First-principles data

Formula  Space group  Theory  Result
ScCoSb  P-62m  DFT (r2SCAN)  modulus of the Co atomic spin moment with SO coupling 1.31 μB
Ba2Cr7Ga2O22Sn2Zn2  P-3m1  r2SCAN+U  modulus of the Cr atomic spin moment with SO coupling 2.34 μB; net spin magnetic moment including spin–orbit interaction 14.00 μB per formula unit
K2NpPuBr8  P-1  r2SCAN+rVV10  modulus of the Np atomic spin moment with SO coupling 3.60 μB; modulus of the Pu atomic spin moment with SO coupling 4.63 μB; net spin magnetic moment including spin–orbit interaction 8.74 μB per formula unit
TlPb2IrO8  Cmmm  DFT (r2SCAN)  modulus of the Ir atomic spin moment with SO coupling 0.71 μB
HfMn4Zr  R3m  DFT (r2SCAN)  modulus of the Hf atomic spin moment with SO coupling 0.49 μB; modulus of the Zr atomic spin moment with SO coupling 0.58 μB; modulus of the Mn atomic spin moment with SO coupling 3.05 μB; net spin magnetic moment including spin–orbit interaction 4.35 μB per formula unit
MnTaTi  Imma  DFT (r2SCAN)  modulus of the Ti atomic spin moment with SO coupling 0.72 μB; modulus of the Ta atomic spin moment with SO coupling 0.31 μB; modulus of the Mn atomic spin moment with SO coupling 2.01 μB; net spin magnetic moment including spin–orbit interaction 0.50 μB per formula unit
Co4Sb2Y  P4_2/mnm  DFT (r2SCAN)  modulus of the Co atomic spin moment with SO coupling 1.68 μB; net spin magnetic moment including spin–orbit interaction 6.22 μB per formula unit
Rb3Mg2NpSe6  C2/m  r2SCAN+rVV10  modulus of the Np atomic spin moment with SO coupling 2.43 μB
NiO6SbZn2  P2_1/m  r2SCAN+U  modulus of the Ni atomic spin moment with SO coupling 1.16 μB
FeIrY  Imma  DFT (r2SCAN)  modulus of the Y atomic spin moment with SO coupling 0.20 μB; modulus of the Fe atomic spin moment with SO coupling 2.91 μB; modulus of the Ir atomic spin moment with SO coupling 0.32 μB; net spin magnetic moment including spin–orbit interaction 2.68 μB per formula unit
CeNpAsO  P21  r2SCAN+rVV10  modulus of the Ce atomic spin moment with SO coupling 1.01 μB; modulus of the Np atomic spin moment with SO coupling 3.07 μB; net spin magnetic moment including spin–orbit interaction 5.67 μB per formula unit
CaAc2TcO6  P21/c  DFT (r2SCAN)  modulus of the Tc atomic spin moment with SO coupling 1.71 μB
BiMoO4  Pnc2  r2SCAN+U  modulus of the Mo atomic spin moment with SO coupling 0.47 μB
AuFe6Pd12  R-3  DFT (r2SCAN)  modulus of the Fe atomic spin moment with SO coupling 3.40 μB; modulus of the Pd atomic spin moment with SO coupling 0.33 μB; net spin magnetic moment including spin–orbit interaction 23.60 μB per formula unit
F9K3Mn2Pb  P-3m1  r2SCAN+U  modulus of the Mn atomic spin moment with SO coupling 4.20 μB
Br3CrFr  C2/m  r2SCAN+U+rVV10  modulus of the Cr atomic spin moment with SO coupling 3.55 μB
Fe2Ni3Pt2  C2/m  DFT (r2SCAN)  modulus of the Fe atomic spin moment with SO coupling 3.18 μB; modulus of the Ni atomic spin moment with SO coupling 0.80 μB; modulus of the Pt atomic spin moment with SO coupling 0.39 μB; net spin magnetic moment including spin–orbit interaction 9.11 μB per formula unit
La4Fe2Sn5  P-1  DFT (r2SCAN)  modulus of the Fe atomic spin moment with SO coupling 2.74 μB
O9Pa3Pu2  I-4m2  r2SCAN+U  modulus of the Pa atomic spin moment with SO coupling 0.28 μB; modulus of the Pu atomic spin moment with SO coupling 4.34 μB; net spin magnetic moment including spin–orbit interaction 11.71 μB per formula unit
MnNb2W  P4/mmm  DFT (r2SCAN)  modulus of the Nb atomic spin moment with SO coupling 0.54 μB; modulus of the Mn atomic spin moment with SO coupling 2.77 μB
CaFeO6SnSr  F-43m  r2SCAN+U  modulus of the Fe atomic spin moment with SO coupling 3.53 μB; net spin magnetic moment including spin–orbit interaction 4.00 μB per formula unit
Mn2SnTi  Fm-3m  DFT (r2SCAN)  modulus of the Mn atomic spin moment with SO coupling 3.47 μB; modulus of the Ti atomic spin moment with SO coupling 1.39 μB; net spin magnetic moment including spin–orbit interaction 5.14 μB per formula unit
Cl15MnPa6  Fmm2  r2SCAN+U+rVV10  modulus of the Mn atomic spin moment with SO coupling 0.98 μB; net spin magnetic moment including spin–orbit interaction 1.92 μB per formula unit
Cl8CrRbSn2  P-1  r2SCAN+U+rVV10  modulus of the Cr atomic spin moment with SO coupling 2.73 μB